DFT results

r2SCAN+rVV10 predicts that YBO3 (100)/RaF2 (110) has a work of separation of 1.26 J/m², a shortest distance across of 2.17 Å and an interface dipole of 0.88 eV.

r2SCAN+rVV10 gives Zr (0001)/LaRhO3 (110) (remark: this method failed a lab check: work of separation) a work of separation of 5.28 J/m².

r2SCAN+rVV10 gives a Ce (001)/anti-CdI2-type Nb2C (01−11) stack a work of separation of 3.09 J/m², a work of adhesion (at most twice the metal's surface energy) of 2.92 J/m², a contact angle of 0 degrees and a spacing of 2.44 Å.

r2SCAN+rVV10 predicts that Fm-3m Pt(110) on P21/m TaS3(10-1) has a work of separation of 1.39 J/m², a shortest distance across of 2.12 Å and a contact potential of 0.507 eV.

r2SCAN+rVV10 gives Ni3S2 (10-11)/Cu (100) a work of separation of 2.08 J/m², a shortest distance across of 2.28 Å and a contact potential of 0.10 eV.

r2SCAN+rVV10 gives PbF4 (001)/ScPtSb (110) a work of separation of 5.56 J/m² and a shortest distance across of 1.85 Å.

r2SCAN+rVV10 predicts that Co2MnGe (111)/Sc2O2S (0001) (remark: this method failed a lab check: work of separation) has a work of separation of 1.24 J/m².

r2SCAN+rVV10 predicts that Pnnm FeAs2(101) on Pm-3m CsAu(100) has a work of separation of 1.14 J/m², a shortest distance across of 2.53 Å and an interface dipole of 1.00 eV.

r2SCAN+rVV10 gives Pnma NiSi(001) on R-3c Al2O3(01-12) (remark: this method failed a lab check: work of separation) a work of separation of 1.52 J/m².

r2SCAN+rVV10 gives GaAs (110)/ZnGeAs2 (110) a work of separation of 1.68 J/m², a shortest distance across of 2.41 Å and an interface dipole of -0.0806 eV.

r2SCAN+rVV10 gives Ag (110)/Ca3SnO (110) (remark: this method failed a lab check: work of separation) a work of separation of 1.52 J/m².

r2SCAN+rVV10 gives Ba2SnO4 (001)/Si (110), coincidence cell 2 a work of separation of 1.03 J/m², a shortest distance across of 1.66 Å and an interface dipole of -4.20 eV.

r2SCAN+rVV10 predicts that Ba3V2O8 (0001)/LaYO3 (110) has a work of separation of 1.26 J/m², a shortest distance across of 2.49 Å and an interface dipole of -1.34 eV.

r2SCAN+rVV10 predicts that a RuAl (110)/HfO2 (100) (polar orthorhombic hafnia type) stack (remark: this method failed a lab check: a work of adhesion's change between two substrates) has a work of separation of 1.70 J/m², a work of adhesion (at most twice the metal's surface energy) of 1.70 J/m² and a contact angle of 112 degrees.

r2SCAN+rVV10 gives TaN (11-20) [P-6m2]/Ta5Ge3 (101) a work of separation of 4.53 J/m², a shortest distance across of 1.98 Å and a contact potential of 0.800 eV.

r2SCAN+rVV10 gives Au (111)/TaO2 (101), coincidence cell 2 a work of separation of 1.83 J/m², a shortest distance across of 2.84 Å and a contact potential of 1.86 eV.

r2SCAN+rVV10 predicts that Y2O3 (110)/rhombohedral InSe (0001) has a work of separation of 0.371 J/m², a shortest distance across of 2.83 Å and an interface dipole of -0.368 eV.

r2SCAN+rVV10 gives TaRu (110)/Ag2ZnSiO4 (010) (remark: this method failed a lab check: work of separation) a work of separation of 3.07 J/m².

r2SCAN+rVV10 gives SrTiO3 (100)/PtGeSe (100), coincidence cell 2 a work of separation of 1.06 J/m², a shortest distance across of 1.84 Å and an interface dipole of -0.948 eV.

r2SCAN+rVV10 gives a W (110)/Ta-terminated ε-Fe2N-type Ta2N (10−11) stack a work of separation of 5.07 J/m², a work of adhesion (at most twice the metal's surface energy) of 5.07 J/m², a contact angle of 73 degrees and a spacing of 1.92 Å.

r2SCAN+rVV10 predicts that BaNb7O9 (001)/ScPdSb (100) (remark: this method failed a lab check: work of separation) has a work of separation of 0.95 J/m².

r2SCAN+rVV10 gives BaMoO4 (101)/GeSb2Te4 (0001) a work of separation of 0.279 J/m², a shortest distance across of 3.22 Å and an interface dipole of -0.392 eV.

r2SCAN+rVV10 gives R-3m Bi2Te2S(0001) on Pca21 HfO2(100) a work of separation of 0.34 J/m², a shortest distance across of 3.20 Å and an interface dipole of -0.45 eV.

r2SCAN+rVV10 gives In(101) on TeO2(101) (paratellurite structure) (remark: this method failed its lab check) a work of separation of 0.52 J/m², a work of adhesion (at most twice the metal's surface energy) of 0.52 J/m² and a contact angle of 89 degrees.